Q: What does r2SCAN meta-GGA give for Hf2Ge [I4/mcm] (+1.2% biaxial strain in the (001) plane)?
A: The E_strained − E_unstrained is 5.206 meV/atom and the average in-plane normal stress (+ tensile, − compressive) is 3.605 GPa.

Task: estimate the rigid-ion Morse (force field) result for ZnSnO3 [C2/m] (+1.2% uniaxial strain along [010]).
Answer: E_strained − E_unstrained 1.259 meV/atom and uniaxial stress (tension positive) 2.760 GPa

Task: estimate the PET-MAD-S 1.6 (machine-learned potential) result for anti-NiAs-type NbN (-2.4% biaxial strain in the (0001) plane).
Answer: E_strained − E_unstrained 25.99 meV/atom and average in-plane normal stress (+ tensile, − compressive) -17.55 GPa

Task: estimate the SevenNet-l3i5 (machine-learned potential) result for Ba2LaTaO6 [R-3] (+1% biaxial strain in the (0001) plane).
Answer: E_strained − E_unstrained 2.100 meV/atom and average in-plane normal stress (+ tensile, − compressive) 2.028 GPa

Q: What does DFT (PBE) give for hcp Mg [P63/mmc] (-3% biaxial strain in the (0001) plane) (remark: doubtful)?
A: The E_strained − E_unstrained is 5.577 meV/atom.

Task: estimate the DFT (PBEsol) result for LaAuGe [P63mc] (-0.75% biaxial strain in the (0001) plane).
Answer: E_strained − E_unstrained 1.453 meV/atom and average in-plane normal stress (+ tensile, − compressive) -1.225 GPa

Q: What does PET-OMat-S (machine-learned potential) give for Cs2MnFeS4 [Imm2] (-3% biaxial strain in the (001) plane) (remark: not the ground state)?
A: The E_strained − E_unstrained is 5.335 meV/atom and the average in-plane normal stress (+ tensile, − compressive) is -1.074 GPa.

Task: estimate the PET-MAD-S 1.6 (machine-learned potential) result for BeZnSe2 [R3m] (+1% biaxial strain in the (0001) plane).
Answer: E_strained − E_unstrained 1.784 meV/atom and average in-plane normal stress (+ tensile, − compressive) 1.412 GPa